Computed values

Crystal; Symmetry; Case; Method; Remark; Result; expt.
zinc-blende silicon carbide; -; sheared by +1.5% between the [110] and [001] axes; AK13; -; "mean electronic relative permittivity 6.389; long-wavelength refractive index (mean over directions) 2.528"; "unstrained SiC (3C, F-43m): electronic permittivity 6.52 (index squared extrapolated to zero photon energy, refractive index extrapolation); unstrained SiC (cubic, F-43m): refractive index 2.65 (at 589 nm)"
monoclinic Al5Be20Ni2Mn3; C2; -; DFT-r2SCAN; -; "density 3.59 g/cm³; energy above competing phases -18 meV/atom; cohesive energy 4.02 eV/atom; states at Fermi level 0.28 per eV per atom"; -
monoclinic ScCs3S3; C2/m; -; DFT-HSE06; -; "calculated least direct gap 3.57 eV; calculated band gap with spin-orbit coupling 3.57 eV"; -
hexagonal Nb4MnTe8; P63/mmc; -; r²SCAN+rVV10; -; "mean Bader charge (Mn) 0.95 e; mean Bader charge (Nb) 1.13 e; mean Bader charge (Te) -0.69 e"; -
rhombohedral Be2SrK2Cl8; R-3m; -; DFT-r2SCAN; -; "mean Bader charge (K) 0.88 e; mean Bader charge (Sr) 1.71 e; mean Bader charge (Be) 1.72 e; mean Bader charge (Cl) -0.86 e"; -
orthorhombic ordered SnTe0.75Se0.25; Cmmm; p-type transport; r²SCAN + spin-orbit coupling; The undoped crystal's own electrons and holes change the coefficient by 10 μV/K or more up to 10¹⁹ per cm³ at 300 K, up to 10¹⁹ at 600 K and up to 10²⁰ at 900 K, and the second set's often at heavier doping and lower temperature too. Those values, of which some even have their sign reversed, hang on the overlap, and on giving electrons and holes the same relaxation time. r2SCAN can close a real gap. HSE06 gives these bands no gap; "Seebeck coefficient at 600 K (doping 1e+18 per cm³) 21 μV/K; Seebeck coefficient at 600 K (doping 1e+19 per cm³) 70 μV/K; Seebeck coefficient at 600 K (doping 1e+20 per cm³) 147 μV/K; Seebeck coefficient at 600 K (doping 1e+21 per cm³) 63 μV/K"; -
a-Al28.3Si6Ca5.6O60.1; -; -; r²SCAN+rVV10; "a learned potential made the glass; this method failed its lab check; its conductivities tend to be low"; Allen-Feldman thermal conductivity (600 K) 1.43 W/(m K); -
zinc-blende magnesium selenide; -; Sc incorporated on the Mg sublattice; r²SCAN+rVV10 with HSE06 band edges; further charges may be stable; "unpaired electrons (charge +1) 0.00; unpaired electrons (charge 0) 1"; -
tetragonal Ir4MnNb5; P4/mmm; -; PET-OMat-S (machine-learned potential); -; lowest optical phonon at the zone centre (negative if imaginary) 31.34 cm⁻¹; -
hexagonal SnIn4C2Te; P-6m2; -; PET-MAD-S 1.6 (machine-learned potential); without LO-TO splitting; highest zone-center phonon 334 cm⁻¹; -
Cr2CoNi5; I4/mmm; -; MEAM (force field); -; "transverse speed of sound in a polycrystal 3.037 km/s; elastic Debye temperature 453.9 K"; -
monoclinic V3BrCl7; Cm; -; r²SCAN+U+rVV10 shifted to the HSE06 gap; -; "calculated onset above band gap 0.03 eV; onset of direct absorption at 10 per μm 1.11 eV; direct absorption at 589 nm 0.021 per μm; efficiency of an ideal solar cell 0.5 μm thick by direct absorption 20.6 %"; -
rhombohedral HfCdN2; R-3m; under biaxial strain of +0.8% in the (0001) plane; DFT (LDA); -; "energy relative to the unstrained cell 2.002 meV/atom; mean in-plane stress, positive in tension 3.619 GPa"; -
rhombohedral indium gallium zinc oxide; R3m; -; DFT-r2SCAN; -; "rms displacement at 298 K (Zn, c) 0.078 Å; rms displacement at 298 K (Zn, perpendicular to c) 0.080 Å; rms displacement at 298 K (In, c) 0.084 Å; rms displacement at 298 K (In, perpendicular to c) 0.059 Å; rms displacement at 298 K (Ga, c) 0.066 Å; rms displacement at 298 K (Ga, perpendicular to c) 0.062 Å"; -
NaAu2Sb2; C2/m; -; r²SCAN+rVV10; -; mean interband ε2 from 800 to 2500 nm 17; -
orthorhombic Ni4LaSi; Cmmm; neutral vacant Si site, 36 atoms per supercell; MS0; -; density of states within about 0.4 eV of the Fermi level 0.595 states/eV per atom; -